{"formula": "tetragonal NH4I", "xc": "r2SCAN+rVV10 shifted to the HSE06 gap", "onset of direct absorption at 1 per μm [eV]": 4.90, "calculated onset above band gap [eV]": 0.20, "onset of direct absorption at 10 per μm [eV]": 5.57, "direct absorption at 589 nm [per μm]": 0.00, "efficiency of an ideal solar cell 0.5 μm thick by direct absorption [%]": 0.0}
{"formula": "KSnO(PO4)", "sg": "Pna21", "case": "Sb on the Sn site, site 4a at 0.25 0.75 0.8, in the growth that favours it most", "xc": "r2SCAN with HSE06 band edges", "formation energy with Fermi level at valence band top (charge +1) [eV]": -3.02, "formation energy with Fermi level at valence band top (charge -1) [eV]": 5.11}
{"formula": "C4H8Br2O2Zn", "sg": "P21/c", "xc": "hybrid DFT (HSE06)", "calculated least direct gap [eV]": 5.94, "calculated band gap with spin-orbit coupling [eV]": 5.84}
{"formula": "Sc6Mg2CS", "sg": "Fm-3m", "xc": "DFT (r2SCAN)", "plasma frequency [eV]": 1.55, "rms Fermi velocity [×10⁵ m/s]": 1.78, "resistivity times mean free path [×10⁻¹⁶ Ω m²]": 40.4, "spin polarisation of current [%]": 2}
{"formula": "Pd6AuSb2", "sg": "C2/m", "xc": "DFT (PBEsol)", "formation energy [eV per atom]": -0.34}
{"formula": "BaRhBiAs", "sg": "P4/nmm", "xc": "r2SCAN+rVV10", "plasma frequency [eV]": 4.88, "rms Fermi velocity [×10⁵ m/s]": 6.20, "resistivity times mean free path [×10⁻¹⁶ Ω m²]": 16.6, "lowest plasma frequency [eV]": 1.08, "highest plasma frequency [eV]": 5.92, "resistivity times mean free path along best axis [×10⁻¹⁶ Ω m²]": 11.6}
{"formula": "CsNaMg2Sb2", "sg": "P4mm", "xc": "hybrid DFT (HSE06)", "calculated band gap [eV]": 1.41}
{"formula": "CuAu7", "sg": "Fm-3m", "xc": "DFT (r2SCAN)", "nearest neighbours (Au–Au) [Å]": 2.88, "nearest neighbours (Cu–Au) [Å]": 2.88}
{"formula": "crystalline Nb3YC4 electrode on a-HfSiO4", "xc": "r2SCAN with HSE06 band edges", "remark": "a learned potential made the glass; doubtful", "hole barrier [eV]": 4.464}
{"formula": "HgWO4", "sg": "C2/c", "xc": "hybrid DFT (HSE06)", "calculated least direct gap [eV]": 4.01}
{"formula": "orthorhombic vanadium monoboride (010) on cubic zinc gallate (100)", "xc": "r2SCAN+rVV10 with HSE06 band edges", "remark": "this method failed a lab check: a barrier's change between two metals on one substrate", "electron barrier [eV]": 1.81, "hole barrier [eV]": 2.61}
{"formula": "KScS2", "sg": "R-3m", "case": "free carriers (electrons)", "xc": "HSE06 + SOC", "Seebeck coefficient at 300 K (doping 1e+18 per cm³) [μV/K]": -565, "Seebeck coefficient at 300 K (doping 1e+19 per cm³) [μV/K]": -368, "Seebeck coefficient at 300 K (doping 1e+20 per cm³) [μV/K]": -181, "Seebeck coefficient at 300 K (doping 1e+21 per cm³) [μV/K]": -54}